Formula	Symmetry	System	Functional	Remark	Result
NaInSe2	R-3m, #166	-	r²SCAN+rVV10	-	net magnetic moment 0.00 μB/atom
Ca5Al6O14	Cmc2_1, #36	holes	r²SCAN + SOC	The holes are so heavy that they may hop rather than move in bands, which the calculation assumes	Seebeck coefficient at 900 K (doping 1e+18 per cm³) 866 μV/K; Seebeck coefficient at 900 K (doping 1e+19 per cm³) 668 μV/K; Seebeck coefficient at 900 K (doping 1e+20 per cm³) 469 μV/K; Seebeck coefficient at 900 K (doping 1e+21 per cm³) 272 μV/K
SiC2N2O6F6	P-3m1, #164	-	HSE06	-	calculated band gap 4.71 eV
Zn3BeS4	I-42m, #121	Al_Zn, site 4d at 0 0.5 0.25	r²SCAN with HSE06 band edges	further charges may be stable	transition level above valence band (+1/-1) 3.57 eV; transition level below conduction band (+1/-1) 0.43 eV
Ca4Ti3SnSi4O20	P-1	-	r2SCAN	-	hydrostatic bulk modulus 126 GPa
MgZr2Pt	P4mm, #99	-	r2SCAN	-	reflectance (450 nm) 58 %; reflectance (550 nm) 59 %; reflectance (633 nm) 60 %; reflectance (650 nm) 60 %
Pb2ZnF6	P42/ncm	-	HSE06	-	calculated least direct gap 5.99 eV; calculated band gap with spin-orbit coupling 5.55 eV; calculated least direct gap with spin-orbit coupling 5.64 eV
PtS2	Pnnm, #58	-	r2SCAN	-	density of states within about 0.2 eV of the Fermi level 0.371 states/eV per atom
CsTmZnSe3	Cmcm, #63	-	HSE06	-	electronic permittivity 4.92; refractive index 2.22; birefringence 0.280; reflectance below the gap 0.143; electronic polarisability 23.5 Å³ per formula unit
PoTeCl2	C2/m, #12	-	r²SCAN+D3(BJ)-ATM	-	volume 29.8 Å³/atom
MgZnO2	P3m1, #156	V_Zn	HSE06	-	transition level below conduction band (+2/0) 3.13 eV; transition level above valence band (0/-1) 0.96 eV; transition level below conduction band (0/-1) 2.57 eV; transition level above valence band (-1/-2) 1.75 eV; transition level below conduction band (-1/-2) 1.78 eV
Na4P2Se6	C2/m, #12	-	r²SCAN + SOC	-	valence spin splitting 0.00 meV; valence spin splitting coefficient α 0.00 eV Å; conduction spin splitting 0.00 meV; conduction spin splitting coefficient α 0.00 eV Å
(110)-oriented La2MgCu2 surface	P4/mbm, #127	top layer half a plane of Mg, then La	r2SCAN	-	tensile surface stress averaged over directions 0.2 N/m
Ba2Mg7F18	P-1, #2	-	r2SCAN	-	electronic permittivity 2.11; ionic permittivity 5.38; refractive index 1.45; birefringence 0.008; reflectance below the gap 0.034; electronic polarisability 21.2 Å³ per formula unit
HfTaSi	Ima2, #46	-	HSE06	-	lowest optical phonon at the zone centre (negative if imaginary) 112.5 cm⁻¹
Ba2GaSbS5	Cmc2_1, #36	-	r²SCAN+rVV10	-	quadrupole coupling size (Sb) 239 MHz; highest NQR line (Sb) 71.8 MHz
RaTcH9	P6_3/mmc, #194	-	r2SCAN	-	electron mass (in the ab plane) 2.2 m_e; electron mass (along c) 0.67 m_e
Ge3TeSe2	P3m1	interstitial H, in the growth that favours it most	r²SCAN+rVV10 with HSE06 band edges	-	formation energy with Fermi level in mid gap 1.54 eV
Pb5Ge3O11	P3, #143	Sb_Pb (site 7 of 9), 1 in 15	r2SCAN	-	substitution energy 2.03 eV
Zn0.625Mg0.375S0.5Se0.5/GaAs heterojunction, pseudomorphic on GaAs(110)	-	-	HSE06 + SOC	this method failed a lab check: barrier for electrons	electron barrier from the first layer into the second -0.139 eV
Ba2GeS4	Pnma, #62	Fe_Ge	r²SCAN+rVV10 with HSE06 band edges	The perfect crystal gains by a distortion that a defect or a carrier set off in another calculation, so it is probably unstable at 0 K, and these numbers are for the undistorted form	zero phonon line (electron capture at charge 0) 2.17 eV; relaxation energy (electron capture at charge 0) 0.53 eV; mean phonon energy (electron capture at charge 0) 36 meV; lower bound on the Huang Rhys factor (electron capture at charge 0) 14.8; classical barrier to nonradiative capture (electron capture at charge 0) 1.26 eV; emission peak if radiative (electron capture at charge 0) 1.64 eV
PdCoO2(0001) [R-3m]/LaPt2(111) [Fd-3m]	-	-	r²SCAN+rVV10	-	work of separation 4.71 J/m²; shortest distance across 2.15 Å; contact potential 4.46 eV
Au5Ni4	C2/m, #12	no spin	SCAN+rVV10	doubtful	density of states within about 0.4 eV of the Fermi level 1.507 states/eV per atom
film of Ba2PdF6(111) [Cmce] on La2Pd2O5(100) [P4_2/m]	-	-	r²SCAN+rVV10 with HSE06 band edges	-	valence offset (film less substrate) -1.23 eV; conduction offset (film less substrate) -0.0689 eV